r²SCAN gives hexagonal VFeB [P-62m, no. 189] a volume per atom of 9.5 Å3/atom.